Calculated properties

Within r²SCAN+rVV10, amorphous AsSbTe (atomic ratio As:Sb:Te = 20:38:42) (remark: a learned potential made the glass) is found to have a dens. of 5.78 g/cm3.
SrTi(BO3)2 (R-3) was studied in the RPA on formation and cohesion (on r²SCAN's orbitals) (remark: from hcp Ti), where its formation energy E_f at the RPA level equals -3.029 eV atom⁻¹.
Mg3NTe2 (I4/mmm) was studied in r²SCAN+rVV10, where its ΔEf equals -0.63 eV atom⁻¹.
A F substitutional on Te (FTe) in LaGaTe2 (P21/m) (reduced coordinates (0.7, 0.25, 0.42), position 2e) was studied in r²SCAN+rVV10 with HSE06 band edges (remark: further charges may be stable), where its no-phonon line energy for hole trapping by the defect in charge state -1 equals 1.06 eV, its Franck–Condon relaxation energy on hole trapping by the -1 charge state equals 0.20 eV, its mean energy of the phonons coupled to hole capture by a centre of charge -1 equals 17 meV, its lower-bound estimate of the Huang–Rhys parameter S for hole trapping in charge state -1 equals 11.8, its classical activation barrier to radiationless hole capture at a centre of charge -1 equals 0.91 eV and its free-to-bound emission peak (radiative hole capture, initial q = -1) equals 0.85 eV.
Y2ScTe3 (Immm) was studied in r²SCAN+rVV10, where its unscreened Drude plasma frequency ħω_p equals 4.80 eV, its smallest principal Drude plasma energy ħω_p equals 4.08 eV, its energy of the lowest plasmon mode equals 16.17 eV, its plasmonic quality factor −ε1/ε2 at 633 nm equals 0.71, its solar absorptance at zero transmittance equals 46 % and its luminous transmittance T_lum for a 10 nm thin film equals 79 %.
Sr2ZnCoO2S2 (P3m1) was studied in DFT-r2SCAN, where its abs(CQ) for Co equals 28.8 MHz and its position of the highest-frequency peak in the cobalt NQR spectrum equals 6.11 MHz.
Within r²SCAN+rVV10, NaLiCaBr4 (Imma) is found to have a me* (DOS) of 0.67 m₀, an effective conduction band density of states (300 K) of 1.4e+19 per cm³, an energy difference between the first and second conduction bands of 0.09 eV, a hole effective mass mp* of 1.8 m₀, a valence band DOS mass of 3.5 m₀ and a Nv at 300 K of 1.6e+20 per cm³.
Within r²SCAN+U, RbNa2NpI6 (R3) is found to have a valence band edge splitting ΔEv between spin channels of 0.69 eV and an opposite-spin conduction band edge above the CBM of 0.82 eV.
anti-K2NiF4-type Ca4P2O was studied in r²SCAN+rVV10, where its bulk modulus B equals 68 GPa.
TiV5C4N2 (C2) was studied in PET-OMAD-S (machine-learned potential), where its ΔEf equals -0.86 eV atom⁻¹.
Within DFT-r2SCAN, Na3Pu3SnS8 (R-3m) is found to have a Pu-projected spin moment magnitude from a calculation with spin-orbit coupling of 4.51 μB and a net spin magnetisation including spin-orbit coupling of 14.42 μB per formula unit.
Within HSE06 + spin-orbit coupling, conduction electrons in ZnPdTeO6 (P-31c) is found to have a Seebeck coefficient at 900 K and a carrier concentration of 1e+18 cm⁻³ of -799 uV/K, a Seebeck coefficient at 900 K and a carrier concentration of 1e+19 cm⁻³ of -601 uV/K, a Seebeck coefficient at 900 K and a carrier concentration of 1e+20 cm⁻³ of -403 uV/K and a Seebeck coefficient at 900 K and a carrier concentration of 1e+21 cm⁻³ of -208 uV/K.
Within DFT-r2SCAN, Zr6Rh5Ir (Immm) is found to have a number of electrons in occupied 4d states per Zr atom of 2.9, a normalized first moment of the occupied Zr 4d projected density of states about EF of -3.09 eV, a number of electrons in occupied 4d states per Rh atom of 8.3, a normalized first moment of the occupied Rh 4d projected density of states about EF of -3.20 eV, a number of electrons in occupied 5d states per Ir atom of 8.0 and a normalized first moment of the occupied Ir 5d projected density of states about EF of -3.65 eV.
A Co substitutional on Hf (CoHf) in HfZrO4 (P-1) was studied in DFT-HSE06 (remark: further charges may be stable), where its zero-phonon transition energy for electron capture by the q = -1 defect equals 3.48 eV, its Franck–Condon shift for electron capture at charge -1 equals 1.00 eV, its average phonon energy ⟨ħω⟩ for electron trapping at a defect of charge -1 equals 74 meV, its Huang–Rhys factor S (lower bound, electron capture, q = -1) equals 13.5, its classical CC-diagram barrier to nonradiative electron trapping by a defect of charge -1 equals 1.55 eV and its emission maximum assuming radiative electron capture by a center of charge -1 equals 2.49 eV.
Th2Fe17H3 (R-3m) was studied in DFT-r2SCAN, where its D(EF) with spin-orbit interaction equals 0.49 per eV per atom.
Within DFT-r2SCAN, Ba3Mg3In8 (Immm) is found to have a ħω_p of 3.06 eV, a Fermi velocity vF (rms) of 5.87 ×10⁵ m/s, an electrical resistivity times electron MFP of 33.1 ×10⁻¹⁶ Ω m², a smallest intraband plasma frequency of 2.46 eV, a maximum plasma frequency of 3.56 eV and a ρλ along the most favorable axis of 27.5 ×10⁻¹⁶ Ω m².
Ba2MgZn (Fm-3m) was studied in DFT-r2SCAN, where its λ_dip (reflectance) equals 700 nm and its reflectance at the dip equals 47 %.
Mg6ZrO8 (Fm-3m) was studied in DFT-r2SCAN, where its rms atomic displacement of magnesium per Cartesian direction at 298 K equals 0.075 angstrom, its rms atomic displacement of zirconium per Cartesian direction at 298 K equals 0.056 angstrom and its rms atomic displacement of oxygen per Cartesian direction at 298 K equals 0.069 angstrom.
Within HSE06 + spin-orbit coupling, hole transport in In2Sn2O7 (Fd-3m) is found to have a maximum S²σ/τ at 300 K of 19 ×10¹⁰ W/(m K² s), a maximum S²σ/τ at 600 K of 46 ×10¹⁰ W/(m K² s) and a maximum S²σ/τ at 900 K of 63 ×10¹⁰ W/(m K² s).
HfMoSi2C4 (P3m1) (+2% biaxial strain in the (0001) plane, other dimensions held) was studied in SevenNet-l3i5 (machine-learned potential), where its lowest optical-branch frequency at the BZ center (negative for an imaginary mode) equals 59.96 cm-1.
LaGa2Ge2 (P-3m1) was studied in DFT-HSE06 (remark: doubtful: it includes the strain energy of another functional's geometry), where its ΔEf equals -0.48 eV atom⁻¹.
Within DFT-PBEsol, Ca3Pd2Ga2 (Pbcm) is found to have a temperature coefficient of resistance (TCR) at 300 K of 0.35 % per K, an electrical resistivity at 77 K of 12 μΩ-cm, a resistivity of a 8 nm nanowire along the most favorable of the three axes at 300 K of 55 μΩ-cm, a 300 K current-weighted mean free path of conduction electrons of 5.4 nm, a transport relaxation time τtr (Drude model, 300 K) of 15 fs and a κel at 300 K from the Wiedemann–Franz relation of 12 W m-1 K-1.
GeSi2O6 (C2/c) was studied in DFT-r2SCAN, where its ΔEf equals -2.59 eV atom⁻¹.
Within DFT-r2SCAN, Ag3In2(AsO4)3 (C2/c) is found to have a me* (DOS) of 0.31 m₀, an effective conduction band density of states (300 K) of 4.4e+18 per cm³, an energy difference between the first and second conduction bands of 2.60 eV, a hole effective mass mp* of 12 m₀, a valence band DOS mass of 10 m₀ and a Nv at 300 K of 8e+20 per cm³.